Calculated properties

At the r2SCAN level, the La-Ni-Ag compound La₆NiAg (I4/mmm) shows a volume dependence of the magnetic moment, ∂ln m/∂ln V of 1.24 and a K of 35.6 GPa.